Calculated properties

| formula | symmetry | functional | shear modulus of elasticity [GPa] | elastic modulus (E) [GPa] |
|---|---|---|---|---|
| RbMgBi | P4/nmm | r2SCAN+rVV10 | 12.8 | 32.3 |
| β-Ag2Te | P21/c | r2SCAN+rVV10 | 16 | 41 |